Calculated properties

We ran HSE on a (001) slab of monoclinic NbZnO₃F in C2/m (O-terminated, with O and ZnNbF beneath, from the bulk band edges) and found that its surface electron affinity (EA) is 2.56 eV.
When tetragonal AlInCaSe₄ in I4̄ (-1% biaxial strain in the (100) plane) is calculated with OFR2, the strain energy Es is 1.066 meV atom⁻¹ and the mean biaxial stress (tension positive) is -0.508 GPa.
We ran r²SCAN on tetragonal Zn₃NiCa₂Ge₄ in P4̄m2 and found that its ratio of absorption cross-section to particle volume for a small sphere suspended in water at wavelengths of 400 to 700 nm is 17 μm²/μm³ and its ratio of absorption cross-section to particle volume for a small sphere suspended in water at wavelengths of 700 to 1350 nm is 5.5 μm²/μm³.
When Ru_Y in YAG (Al₅Y₃O₁₂) in Ia3̄d is calculated with HSE, the PL FWHM (300 K, hole capture, initial charge -1) is 0.72 eV.